DFT results

Compound	Space group	Case	Functional	Remark	Result
Co2ZnSn4	#166	-	DFT-PBEsol	-	electronic density of states near the Fermi level (within about 0.2 eV) 0.498 states/eV per atom
Sc4Ni2PtAu	R-3m	-	DFT-r2SCAN	-	C11 182 GPa; C12 94.2 GPa; C13 93.0 GPa; C33 178 GPa; C44 44.9 GPa
BiVO4	#5	-	DFT-r2SCAN	-	piezoelectric stress coefficient e_33 maximized over crystal orientation 1.41 C/m²; effective d_33 along the optimum direction 38.2 pC/N; largest piezoelectric shear constant d 63.4 pC/N; hydrostatic charge coefficient d_h (absolute value) 48.3 pC/N; effective g_33 along the optimum direction 254 mV m/N; largest electromechanical coupling k_t² 32.8 %
AuNi2In	#119	-	DFT-r2SCAN	-	crystallographic density D_x 12.33 g/cm3; average nearest-neighbour interatomic distance 2.713 Å; a-axis lattice constant 3.837 Å; c-axis length 7.854 Å; average nearest-neighbor distance at the 12-coordinate Ni site 2.734 Å
HfTaN	#156	-	DFT-r2SCAN	-	color coordinate L* 76; CIELAB red-green coordinate a* 0.00; b* (CIELAB color) 3; CIELAB chroma C* 3
Zr3Pd3Al2Ga	#38	-	MACE-MPA-0 (machine-learned potential)	doubtful: it relaxed to a cell whose proportions differ from the given one's by over 8%	min. optical phonon freq. at Γ (imag. as negative) 92.03 1/cm
Ge	-	C_Ge-P_Ge associate	DFT-HSE06	-	binding energy E_b (isolated defects minus complex) for C_Ge^{×} + P_Ge^{•} → (C_Ge–P_Ge)^{•} -0.46 eV; binding energy E_b (isolated defects minus complex) for C_Ge^{×} + P_Ge^{•} + e⁻ → (C_Ge–P_Ge)^{×} -0.13 eV; binding energy E_b (isolated defects minus complex) for C_Ge^{×} + P_Ge^{•} + 2 e⁻ → (C_Ge–P_Ge)′ 0.06 eV
Si2ON2	#36	As_O center, at the allowed chemical potentials that minimize its formation energy	r²SCAN with HSE06 band edges	-	formation energy in the 0 charge state with the Fermi level at the valence band maximum 2.96 eV; formation energy in the -1 charge state with the Fermi level at the valence band maximum 6.20 eV
AgNb2F12	P-1	-	r²SCAN+rVV10	-	mean Bader charge on silver atoms 1.37 e; mean Bader charge on niobium atoms 3.15 e; mean Bader charge on fluorine atoms -0.64 e
Ba4GeS5	#79	-	vdW-DF-cx	doubtful: it includes the strain energy of another functional's geometry	formation energy from the elements -1.87 eV/atom
LaScO3(100)/SrSnO3(001) interface	-	-	r²SCAN+rVV10 with HSE06 band edges	-	VBM of LaScO3 relative to SrSnO3 0.331 eV; CBM of LaScO3 relative to SrSnO3 2.60 eV
VFe4(0 1 2) slab	#69	-	DFT-r2SCAN	-	E_surf 2.63 J m-2